crystal	symmetry	theory	conduction-band effective mass [m₀]
RhRuTaO6	P4_2nm	r²SCAN	6.60
Li2NpPuS4	P2/m	r²SCAN	8.90